Simulation summary

Formula	Symmetry	Functional	Power conversion efficiency (PCE) under sunlight [%]	FF (solar illumination) [%]	Short-circuit current density Jsc normalized to solar irradiance [mA/W]	Open-circuit voltage under solar illumination [V]
PtSnS	P2₁3	a photovoltaic cell's simulation (drift-diffusion, with HSE06's gap and AMSET on r²SCAN's bands)	8.5	68	295	0.43